Calculated properties

orthorhombic SrFeO₃ [C222₁, No. 20] / r2SCAN+U / computed least direct gap: 0.19 eV
tetragonal Cs₂AgPbCl₆ [I4/m, No. 87] / MS-PBEl / density of states within about 0.4 eV of the Fermi level: 0.168 states/eV per atom
α-VIr, V 2p core electrons, reference: vanadium, in space group 229 / r2SCAN / binding energy from the Fermi level: 512.80 eV / binding energy shift: 0.70 eV / initial state part of the shift: 0.69 eV / screening part of the shift: 0.02 eV
rhombohedral AmSb [R3̄m, No. 166], Ga_Sb defect, 1 in 14 / PBEsol / lattice constant a: 4.396 Å / lattice constant c: 10.73 Å / mean distance from the doped site to its 6 nearest neighbours: 3.111 Å / change in volume per atom: -0.448 %
monoclinic RhAsP [P2₁, No. 4] / r2SCAN / r2SCAN gap without the coupling: 0.53 eV
pyrite-type RuS₂ [Pa3̄, No. 205] / r2SCAN / mean electron mass: 0.38 m_e
tetragonal InSnAs [I4mm, No. 107] / SCAN+rVV10 / density of states within about 0.2 eV of the Fermi level: 0.464 states/eV per atom / mean Fermi velocity: 10.11 10⁵ m/s
monoclinic HfZr₅N₆ [C2/m, No. 12] / r2SCAN / unscreened plasma energy of free electrons: 7.72 eV / least unscreened plasma energy over polarisations: 7.55 eV / lowest plasmon: 3.30 eV / width of clear window above plasmon: 0.16 eV / plasmonic quality −ε1/ε2 at 633 nm: 9.6 / sunlight absorbed by an opaque piece: 10 %
AgCoIrF6 [P-31c] / r2SCAN+U / vibrational free energy (50 K): 48 meV/atom / vibrational free energy (100 K): 44 meV/atom / vibrational free energy (200 K): 29 meV/atom / vibrational free energy (298 K): 5 meV/atom / vibrational free energy (600 K): -109 meV/atom / vibrational free energy (1000 K): -317 meV/atom
trigonal NbGeC₂ [P3m1, No. 156], on the lattice of NbSiC2 / PBEsol / density of states within about 0.4 eV of the Fermi level: 0.329 states/eV per atom
orthorhombic BaGa₂B₂O₇ [Cmcm, No. 63], -4.5% biaxial strain in the (001) plane, other dimensions held / MACE-MPA-0 (machine-learned potential) / energy relative to the unstrained cell: 40.49 meV/atom / mean in-plane stress, positive in tension: -12.37 GPa
Pt2NiAl [P4/mmm] / r2SCAN / unscreened plasma energy of free electrons: 4.39 eV / least unscreened plasma energy over polarisations: 4.16 eV / lowest plasmon: 18.25 eV / plasmonic quality −ε1/ε2 at 633 nm: 0.03 / sunlight absorbed by an opaque piece: 38 % / daylight through a 10 nm film: 14 %
cubic Ag₂TaSbO₆ [Fm3̄m, No. 225] / HSE06 / computed band gap: 3.48 eV
monoclinic NiAuF₆ [C2/c, No. 15] / r2SCAN+U / electron mass (at 16° from [10−1]): 1.0 m_e / electron mass (at 19° from [101]): 2.9 m_e / electron mass (along b): 10 m_e
Cu₂Zn₀.₇₅Fe₀.₂₅SnS₄ [I4̄2m, No. 121], random solid solution / r2SCAN / volume: 19.8 Å³/atom
monoclinic Y₂Mn₂B₂C [C2/m, No. 12] / r2SCAN (remark: metallic, and in good metals electrons carry most of the heat) / bulk over shear modulus: 1.67 / longitudinal sound speed: 6.41 km/s / transverse sound speed: 3.70 km/s / mean sound speed: 4.11 km/s / Debye temperature: 509 K / minimum lattice thermal conductivity: 1.3 W/(m K)
Y3Sc3Al2N8 [R3m] / HSE06 / computed smallest direct gap: 1.862 eV
monoclinic CsBa₂SnS₄Cl [P2₁/c, No. 14] / r2SCAN+rVV10 / electrons per atom (filled shells, Cs 5p): 6.0 / band centre from the valence band top (filled shells, Cs 5p): -7.22 eV / electrons per atom (filled shells, Ba 5p): 6.0 / band centre from the valence band top (filled shells, Ba 5p): -11.69 eV / electrons per atom (filled shells, Sn 5s): 1.1 / band centre from the valence band top (filled shells, Sn 5s): -7.92 eV
orthorhombic La₂MoN₃ [Immm, No. 71] / r2SCAN / net moment: 0.00 μB/atom
tetragonal ZnTiN₂ [I4̄2d, No. 122] / r2SCAN / mean phonon frequency (Zn): 171 cm-1 / mean phonon frequency (Ti): 338 cm-1 / mean phonon frequency (N): 528 cm-1
tetragonal Sr₅BiNi₂O₁₀ [I4/mmm, No. 139] / r2SCAN+U (remark: metallic, and in good metals electrons carry most of the heat) / bulk over shear modulus: 1.80 / longitudinal sound speed: 5.55 km/s / transverse sound speed: 3.13 km/s / mean sound speed: 3.48 km/s / Debye temperature: 432 K / minimum lattice thermal conductivity: 1.1 W/(m K)
rhombohedral Y₃C [R3̄m, No. 166], at 1.5 GPa / optB88-vdW / density of states within about 0.2 eV of the Fermi level: 1.072 states/eV per atom / mean Fermi velocity: 1.925 10⁵ m/s
hexagonal Zr₃NiAl₃Ge₂ [P6̄2m, No. 189] / r2SCAN / shear modulus: 70.0 GPa / Young's modulus: 179 GPa / Poisson ratio: 0.27 / density: 6.11 g/cm³ / hydrostatic bulk modulus: 132 GPa / universal anisotropy index: 0.70
14H-SiC [P3m1] / HSE06 / electronic permittivity: 6.42 / refractive index: 2.53 / birefringence: 0.038 / reflectance below the gap: 0.188 / electronic polarisability: 3.18 Å³ per formula unit; vs measured: SiC (6H, P63mc): refractive index 2.6894 (at 498 nm); SiC (phase not stated): electronic permittivity 6.6, size of the birefringence 0.043 (visible)